DFT-r2SCAN gives La5CdSi2 in I4/mcm a per-atom electron population of the occupied Si(3p) states of 2.8 and a mean energy of the filled silicon 3p states measured from the Fermi level of -2.05 eV.

DFT-r2SCAN predicts that LiPuO2 in P21/c has an energy above the ground-state hull of 39 meV per atom, an E_coh of 5.48 eV/atom, a theoretical density of 8.21 g cm⁻³ and a formation energy with SOC of -2.834 eV/atom.

r²SCAN+U gives Ca3CoIrO6 in C2/c an electric field gradient (EFG) Vzz at cobalt nuclei of -4.00 ×10²¹ V/m², a cobalt electric field gradient (EFG) asymmetry parameter of 0.13, a Co NQCC (absolute value) of 40.7 MHz and a position of the highest-frequency peak in the cobalt NQR spectrum of 8.70 MHz.

DFT-PBEsol gives InAl4As2Sb3 in Cm a vt (polycrystal) of 2.591 km/s and a ΘD (elastic) of 285.2 K.

DFT-r2SCAN gives MnRhPtCu in Pmmm an electric field gradient (EFG) Vzz at copper nuclei of -1.55 ×10²¹ V/m², a Cu NQCC (absolute value) of 8.27 MHz and a position of the highest-frequency peak in the copper NQR spectrum of 4.14 MHz.

DFT-PBEsol predicts that a (120) slab of Zr3Sb in P42/n has a surface energy of 1.59 J/m^2.

r²SCAN+rVV10 gives RbTbSnBr6 in P312 an electron effective mass mn* (density of states) of 2.2 mₑ, a CB effective density of states at 300 K of 8.4e+19 cm⁻³, an energy of the next conduction band above the lowest one of 0.16 eV, an effective mass of a hole (m*h) of 4.9 mₑ, a valence-band density-of-states effective mass of 5.5 mₑ and an effective valence band density of states (300 K) of 3.3e+20 cm⁻³.

DFT-r2SCAN gives C6H12Cl2GeSe2 in Cmc21 a powder SHG coefficient of 0.95 pm/V, a maximum SHG coefficient d for parallel pump and harmonic polarizations of 1.70 pm/V and a Miller's ratio of 0.049 pm/V.

r²SCAN+rVV10 gives Te17Se12 in P1 an average Bader volume of Te of 36.3 Å³ and an average Bader volume of Se of 31.8 Å³.

r²SCAN+rVV10 predicts that CuIn3Te5 in Fdd2 has a theoretical density of 5.85 g cm⁻³, an energy relative to competing phases of -1 meV per atom and an E_coh of 3.12 eV/atom. When CuIn3Te5 (sphalerite, F-43m) is measured, the density is 5.94 g/cm³ (directly measured, not X-ray).

WC predicts that Sr4NiPtCu2P4 in Imm2 (biaxially strained by +2% in the (001) plane) has a total energy per atom referenced to zero strain of 7.697 meV per atom and an average in-plane stress (tensile positive) of 3.038 GPa.

r²SCAN+U predicts that Fe13O14 in R-3 has a magnetic moment of 0.15 μ_B/atom.

DFT-PBEsol predicts that Sc6IrCo5 in Cmmm (+4.5% axial strain along [001] at fixed cross-section) has a N(E) within ~0.4 eV of EF of 0.530 states/eV per atom, a spin polarisation in the vicinity of the Fermi level of 4.69 %, a maximum atom-resolved spin moment of 0.430 μB and a uniaxial stress σ (positive in tension) of 8.237 GPa.

r²SCAN + spin-orbit coupling predicts that electrons in Bi3InTa4O16 in P1 has a maximum S²σ/τ at 300 K of 7.3 ×10¹⁰ W/(m K² s), a maximum S²σ/τ at 600 K of 10 ×10¹⁰ W/(m K² s) and a maximum S²σ/τ at 900 K of 11 ×10¹⁰ W/(m K² s).

DFT-HSE06 predicts that Sc4Zr3O12 in P-1 has a κL along the highest-κL direction (BTE, HSE06, 300 K) of 3.98 W/(m·K).

DFT-r2SCAN gives CaCoS2O8 in C2/m (uniaxial strain ε = -1% along [100]) a cell volume per atom of 12.2 Å³/atom.